ScIrH3 (Cmcm)
functional: DFT-PBEsol
magnetic moment per atom: 0.00 μB/atom

V2O5 (vanadia) (Fdd2)
functional: r²SCAN+U
magnetic moment per atom: 0.00 μB/atom